Calculated properties

Crystal; Symmetry; Theory; Result
Cr₂K₃O₈Tl; P3̄m1; r²SCAN; "me* (∥ ab) 3.2 m₀; c-axis electron effective mass 3.4 m₀"
Cl₆ThTl₂; P2₁/c; r2SCAN+rVV10; "effective electron mass at 4° to the c direction 3.6 m₀; effective electron mass in the b direction 10 m₀; CB effective mass me* at 4° from the a* direction 12 m₀"
BaF₆Te; Fdd2; r²SCAN; "me* along a 4.0 m₀; effective electron mass in the b direction 4.1 m₀; c-axis electron effective mass 7.5 m₀"
ClHI₂K₂O₆; Pca2₁; r²SCAN; "effective electron mass in the b direction 0.82 m₀; me* along a 0.96 m₀; c-axis electron effective mass 1.7 m₀"
RuO4; C2/c; r2SCAN+rVV10; "effective electron mass in the b direction 2.0 m₀; effective electron mass at 22° to the c direction 2.5 m₀; CB effective mass me* at 22° from the a* direction 3.9 m₀"
magnesium nitride; R3̄c; r²SCAN; "me* (∥ ab) 0.25 m₀; c-axis electron effective mass 0.17 m₀"
Ba(NH3)2Br2; R-3m; r2SCAN+rVV10; "me* (∥ ab) 0.36 m₀; c-axis electron effective mass 0.35 m₀"
AuClF₃P; Pnma; r2SCAN+rVV10; "effective electron mass in the b direction 0.53 m₀; c-axis electron effective mass 0.93 m₀; me* along a 2.6 m₀"
B₄O₇Yb; Pmn2₁; r²SCAN; "me* along a 0.64 m₀; c-axis electron effective mass 0.68 m₀; effective electron mass in the b direction 0.74 m₀"
Cl₆CsNa₂Y; R3; r2SCAN+rVV10; "me* (∥ ab) 17 m₀; c-axis electron effective mass 5.0 m₀"
F₅HfNaORb₂; I4mm; r²SCAN; "me* (∥ ab) 0.53 m₀; c-axis electron effective mass 0.49 m₀"
CoCrF₆; P1̄; r2SCAN+U; "effective electron mass at 8° to the [11̄1] direction 5.7 m₀; effective electron mass at 14° to the [111̄] direction 18 m₀; effective electron mass at 13° to the [11̄1̄] direction 30 m₀"